First-principles data

We ran r²SCAN on orthorhombic VZnO3 [Pnma, No. 62] (remark: other calculations of this phase find no net moment) and found that its total magnetic moment is 1.0 μB/formula unit.